* HgCdCl2 (R-3m, No. 166): r²SCAN+rVV10 shifted to the HSE06 gap refractive index at long wavelengths 2.11, electronic permittivity 4.46, refractive index at 589 nm 2.24, birefringence at long wavelengths 0.138, birefringence at 589 nm 0.203, onset of direct absorption at 1 per μm 3.26 eV